Cs3TlTe2O8 (P-3m1, no. 164)
functional: r2SCAN with spin–orbit coupling
valence-band spin-splitting energy: 0.00 meV
k-linear spin-splitting coefficient of the valence band: 0.00 eV Å
spin splitting of the conduction band: 0.00 meV
conduction-band spin-splitting coefficient α: 0.00 eV Å

Sc6AgIn5 (P2/m, no. 10)
functional: r2SCAN meta-GGA
electric field gradient (EFG) Vzz at silver nuclei: 1.58 ×10²¹ V/m²
asymmetry parameter η of the Ag EFG tensor: 0.23

CrAl4 (I4/m, no. 87)
functional: PET-OMat-S (machine-learned potential)
remark: without LO-TO splitting
top zone-centre optical mode: 379 cm⁻¹

AgHg2InTe4 (I-42m, no. 121), neutral In-site vacancy, In-rich conditions
functional: r2SCAN+rVV10
formation energy of the unrelaxed defect: 3.36 eV

zirconium diarsenide (ZrAs2) (Pnma, no. 62)
functional: r2SCAN with spin–orbit coupling
remark: The undoped crystal's own electrons and holes change the coefficient by 10 μV/K or more up to 10²⁰ per cm³ at 300 K, up to 10²¹ at 600 K and up to 10²¹ at 900 K, and the second set's often at heavier doping and lower temperature too. Those values, of which some even have their sign reversed, hang on the overlap, and on giving electrons and holes the same relaxation time. r2SCAN can close a real gap. HSE06 gives these bands no gap
intrinsic a-axis conductivity normalised by the relaxation time τ at 300 K: 86 ×10¹⁸ per Ω m s
intrinsic a-axis conductivity normalised by the relaxation time τ at 600 K: 87 ×10¹⁸ per Ω m s
intrinsic a-axis conductivity normalised by the relaxation time τ at 900 K: 91 ×10¹⁸ per Ω m s
relaxation-time-normalized electrical conductivity of the undoped crystal parallel to the b axis at 300 K: 78 ×10¹⁸ per Ω m s
relaxation-time-normalized electrical conductivity of the undoped crystal parallel to the b axis at 600 K: 87 ×10¹⁸ per Ω m s
relaxation-time-normalized electrical conductivity of the undoped crystal parallel to the b axis at 900 K: 97 ×10¹⁸ per Ω m s

Na2ScO6Br (R-3, no. 148), lattice parameters set to Na2ScO6I values
functional: SOGGA
lowest ω_opt(Γ) (< 0 if imaginary): 79.65 cm⁻¹

ZrTi2Pt3Si3 (P3m1, no. 156), (11-20) slab, 4.2 Å thick
functional: WC
workfunction: 3.50 eV

Cs2AuAs (Cmcm, no. 63)
functional: HSE06 hybrid DFT
remark: without LO-TO splitting
top zone-centre optical mode: 199 cm⁻¹

Hg2AsF3 (P-1)
functional: r2SCAN+rVV10
E_f: -1.45 eV per atom

Co7Cu (R-3m, no. 166)
functional: PET-OMat-S (machine-learned potential)
E_f: 0.04 eV per atom

Ra4CaU3O12 (C2/m, no. 12)
functional: r2SCAN+U
E above hull: 0.0 meV per atom
volumetric mass density: 8.77 g/cm3

Cs4Mn3InCl12 (Im-3m)
functional: r2SCAN+U+rVV10 shifted to the HSE06 gap
long-wavelength index of refraction: 1.91
high-frequency dielectric constant: 3.64
refractive index at 589 nm: 1.95
threshold energy for direct absorption of 1 per micrometer: 1.27 eV
calculated absorption onset energy minus bandgap: 0.33 eV
threshold energy for direct absorption of 10 per micrometer: 3.24 eV